compound & space group & method & optical constant n at 193 nm & 193 nm extinction coefficient \\
\hline
SnC$_{6}$Si & Amm2, #38 & rSCAN & 1.002 & 0.947 \\